DFT results

According to r2SCAN+U, BaHo2CuO5 (Pnma) (remark: 4f levels left out) has an energy above the convex hull of 0.0 meV/atom, a crystal density of 8.36 g/cm^3 and a total magnetization excluding 4f moments of 0.00 μB per formula unit.
According to r2SCAN+rVV10 with HSE06 band edges, Ag vacancy in Ag2Al2Te3Se (C2) (in the growth that favours it most) has a defect formation enthalpy with the Fermi energy at midgap of -0.07 eV.
At the r2SCAN meta-GGA level, Mo10Ta (#12) shows an Im ε_inter at ħω = 0.5 eV of 47, an Im ε_inter at ħω = 0.75 eV of 24, an Im ε_inter at ħω = 1 eV of 25, an Im ε_inter at ħω = 1.25 eV of 26, an Im ε_inter at ħω = 1.5 eV of 31 and an Im ε_inter at ħω = 2 eV of 30.
According to r2SCAN+U+rVV10, Al2NiCl8 (#15) has an average volume per atom of 24.5 Å³/atom.
At the HSE06 hybrid DFT level, ordered Zn0.2Cd0.8S0.2Se0.8 (#44) shows an a of 4.221 Å, a length of lattice vector b of 4.240 Å, a length of lattice vector c of 30.18 Å, a crystal density of 5.307 g/cm^3, a nearest-neighbor distance averaged over all atoms of 2.578 Å and a smallest first-neighbour distance of cadmium of 2.563 Å.
At the r2SCAN+rVV10 level, Cs2TeSe4 (#12) shows an elastic shear modulus of 9.6 GPa, a Young's modulus of elasticity of 24.6 GPa, a negative ratio of transverse to axial strain of 0.28, a crystal density of 4.79 g/cm^3, a hydrostatic bulk modulus of 17.5 GPa and a universal elastic anisotropy (A_U) of 0.97.
At the r2SCAN meta-GGA level, Fe4Rh15Ir (P4/mmm) shows an electronic density of states N(E_F) with SO coupling of 0.89 per eV per atom and a cohesive energy with SOC of 5.27 eV/atom.
At the r2SCAN+rVV10 level, TaSnTe2 (#194) shows a per-atom electron population of the occupied Sn(5s) states of 1.8, a barycentre of the filled part of the Sn 5s band referenced to the Fermi energy of -6.53 eV, a per-atom electron population of the occupied Sn(5p) states of 2.2, a barycentre of the filled part of the Sn 5p band referenced to the Fermi energy of -2.61 eV, a per-atom electron population of the occupied Ta(5d) states of 4.2 and a barycentre of the filled part of the Ta 5d band referenced to the Fermi energy of -2.38 eV.